Compound & Space group & Functional & K0 [GPa] & observed \\
\hline
wurtzite ZnO & P63mc & LDA & 162 & bulk modulus = 139 GPa (wurtzite) \\